When TaMoN on O-terminated diamond (110) is calculated with r2SCAN with HSE06 band edges (remark: this method failed its lab check), the Schottky barrier to the conduction band is 3.15 eV and the Schottky barrier to the valence band is 2.15 eV.